Simulation summary

* Sr₄Cu₃Al (#25): r²SCAN number of 3d electrons per copper atom in filled states 9.9, DOS-weighted average of E − EF over occupied Cu 3d states -2.94 eV, number of 3p electrons per aluminum atom in filled states 3.1, DOS-weighted average of E − EF over occupied Al 3p states -1.55 eV
* AuGeS (Pca21): r²SCAN number of 3p electrons per sulfur atom in filled states 4.6, DOS-weighted average of E − EF over occupied S 3p states -3.76 eV
* LiHBrCl (Cm): r2SCAN+rVV10 number of 1s electrons per hydrogen atom in filled states 0.5, normalized first moment of the occupied H 1s projected density of states about the VBM -5.29 eV, number of 4p electrons per bromine atom in filled states 5.7, normalized first moment of the occupied Br 4p projected density of states about the VBM -0.75 eV, number of 3p electrons per chlorine atom in filled states 5.4, normalized first moment of the occupied Cl 3p projected density of states about the VBM -2.35 eV
* BaCuCo₂Cl₈ (#2): r2SCAN+U+rVV10 number of 5p electrons per barium atom in filled states 6.0, normalized first moment of the occupied Ba 5p projected density of states about the VBM -12.11 eV, number of 3d electrons per copper atom in filled states 9.4, normalized first moment of the occupied Cu 3d projected density of states about the VBM -2.28 eV, number of 3d electrons per cobalt atom in filled states 7.2, normalized first moment of the occupied Co 3d projected density of states about the VBM -3.35 eV
* C2H4F2O6Pb2S2 (C2/c): r2SCAN+rVV10 number of 2p electrons per fluorine atom in filled states 5.6, normalized first moment of the occupied F 2p projected density of states about the VBM -3.00 eV
* Fr₂Li₂P₂S₆ (#12): r2SCAN+rVV10 number of 3p electrons per phosphorus atom in filled states 2.9, number of 3p electrons per sulfur atom in filled states 4.8, normalized first moment of the occupied S 3p projected density of states about the VBM -1.90 eV
* Ca₂HfS₄ (#65): r²SCAN number of 5d electrons per hafnium atom in filled states 2.5, number of 3p electrons per sulfur atom in filled states 5.1, normalized first moment of the occupied S 3p projected density of states about the VBM -1.83 eV
* C₁₄H₉BrO₃S (#4): r2SCAN+rVV10 number of 2p electrons per carbon atom in filled states 2.7, normalized first moment of the occupied C 2p projected density of states about the VBM -5.38 eV, number of 1s electrons per hydrogen atom in filled states 0.7, normalized first moment of the occupied H 1s projected density of states about the VBM -6.36 eV, number of 2p electrons per oxygen atom in filled states 4.4, normalized first moment of the occupied O 2p projected density of states about the VBM -4.72 eV
* CaSb₂O(PO₄)₂ (#62): r²SCAN number of 2p electrons per oxygen atom in filled states 5.1, normalized first moment of the occupied O 2p projected density of states about the VBM -3.92 eV
* LaCoNi₂Ga₄ (#166): r²SCAN number of 5d electrons per lanthanum atom in filled states 2.1, DOS-weighted average of E − EF over occupied La 5d states -1.99 eV, number of 4f electrons per lanthanum atom in filled states 0.1, DOS-weighted average of E − EF over occupied La 4f states -1.33 eV, number of 3d electrons per cobalt atom in filled states 7.9, DOS-weighted average of E − EF over occupied Co 3d states -2.10 eV
* MnAuSe₂ (#166): r²SCAN number of 3d electrons per manganese atom in filled states 5.3, DOS-weighted average of E − EF over occupied Mn 3d states -3.41 eV, number of 5d electrons per gold atom in filled states 9.6, DOS-weighted average of E − EF over occupied Au 5d states -3.11 eV, number of 4p electrons per selenium atom in filled states 4.7, DOS-weighted average of E − EF over occupied Se 4p states -3.34 eV
* C₁₀H₁₂Cl₂CuN₄O₂ (#2): r2SCAN+rVV10 number of 3d electrons per copper atom in filled states 9.3, normalized first moment of the occupied Cu 3d projected density of states about the VBM -2.19 eV, number of 2p electrons per carbon atom in filled states 2.7, normalized first moment of the occupied C 2p projected density of states about the VBM -5.38 eV, number of 2p electrons per oxygen atom in filled states 5.0, normalized first moment of the occupied O 2p projected density of states about the VBM -4.35 eV
* Cu2NiTaO6 (P1): r2SCAN+U number of 3d electrons per copper atom in filled states 9.1, normalized first moment of the occupied Cu 3d projected density of states about the VBM -4.11 eV, number of 3d electrons per nickel atom in filled states 8.2, normalized first moment of the occupied Ni 3d projected density of states about the VBM -2.78 eV, number of 5d electrons per tantalum atom in filled states 2.3, normalized first moment of the occupied Ta 5d projected density of states about the VBM -4.43 eV
* vanadium(III) oxyfluoride (#40): r2SCAN+U number of 3d electrons per vanadium atom in filled states 3.1, normalized first moment of the occupied V 3d projected density of states about the VBM -2.59 eV, number of 2p electrons per oxygen atom in filled states 5.0, normalized first moment of the occupied O 2p projected density of states about the VBM -4.37 eV, number of 2p electrons per fluorine atom in filled states 5.6, normalized first moment of the occupied F 2p projected density of states about the VBM -6.64 eV
* NbWMo₂ (#225): r²SCAN number of 4d electrons per niobium atom in filled states 4.2, DOS-weighted average of E − EF over occupied Nb 4d states -2.47 eV, number of 5d electrons per tungsten atom in filled states 4.8, DOS-weighted average of E − EF over occupied W 5d states -2.65 eV, number of 4d electrons per molybdenum atom in filled states 5.2, DOS-weighted average of E − EF over occupied Mo 4d states -2.48 eV
* Hf₄CoPt (#97): r²SCAN number of 5d electrons per hafnium atom in filled states 3.0, DOS-weighted average of E − EF over occupied Hf 5d states -1.91 eV, number of 3d electrons per cobalt atom in filled states 7.8, DOS-weighted average of E − EF over occupied Co 3d states -2.06 eV, number of 5d electrons per platinum atom in filled states 8.7, DOS-weighted average of E − EF over occupied Pt 5d states -4.81 eV
* Sc₂RhGeSi (#12): r²SCAN number of 3d electrons per scandium atom in filled states 1.8, DOS-weighted average of E − EF over occupied Sc 3d states -2.07 eV, number of 4d electrons per rhodium atom in filled states 8.4, DOS-weighted average of E − EF over occupied Rh 4d states -3.21 eV, number of 4s electrons per germanium atom in filled states 1.4, DOS-weighted average of E − EF over occupied Ge 4s states -8.95 eV
* Ti₂NbGe₂ (#127): r²SCAN number of 4p electrons per germanium atom in filled states 3.0, DOS-weighted average of E − EF over occupied Ge 4p states -3.42 eV
* Ta2NbGa (P4/mmm): r²SCAN number of 5d electrons per tantalum atom in filled states 3.9, DOS-weighted average of E − EF over occupied Ta 5d states -2.10 eV, number of 4d electrons per niobium atom in filled states 4.3, DOS-weighted average of E − EF over occupied Nb 4d states -1.99 eV, number of 4s electrons per gallium atom in filled states 1.1, DOS-weighted average of E − EF over occupied Ga 4s states -7.28 eV
* Zr2Cr4Al3C3 (C2/c): r²SCAN number of 2p electrons per carbon atom in filled states 3.2, DOS-weighted average of E − EF over occupied C 2p states -4.44 eV
* lithium tetrahydroberyllate (#14): r²SCAN number of 1s electrons per hydrogen atom in filled states 1.2, normalized first moment of the occupied H 1s projected density of states about the VBM -1.91 eV
* Sc₆Ga₂CO (#225): r²SCAN number of 2p electrons per carbon atom in filled states 3.5, DOS-weighted average of E − EF over occupied C 2p states -3.20 eV, number of 2p electrons per oxygen atom in filled states 5.0, DOS-weighted average of E − EF over occupied O 2p states -7.03 eV
* CsRbWS₄ (#11): r2SCAN+rVV10 number of 5p electrons per cesium atom in filled states 6.0, normalized first moment of the occupied Cs 5p projected density of states about the VBM -7.26 eV, number of 4p electrons per rubidium atom in filled states 6.0, normalized first moment of the occupied Rb 4p projected density of states about the VBM -9.75 eV, number of 5d electrons per tungsten atom in filled states 4.6, number of 3p electrons per sulfur atom in filled states 4.7
* K₄PH (#15): r2SCAN+rVV10 number of 3p electrons per potassium atom in filled states 6.0, normalized first moment of the occupied K 3p projected density of states about the VBM -14.80 eV, number of 3p electrons per phosphorus atom in filled states 4.7, normalized first moment of the occupied P 3p projected density of states about the VBM -0.37 eV, number of 1s electrons per hydrogen atom in filled states 1.6, normalized first moment of the occupied H 1s projected density of states about the VBM -2.58 eV